Computed values

## PdSi (P4/nmm)
PBEsol results
volume of the conventional unit cell (4 atoms): 55.87 Å³

## Co3LuB2 (P6/mmm)
PBE results
cell volume V: 63.61 Å³
number of formula units Z: 1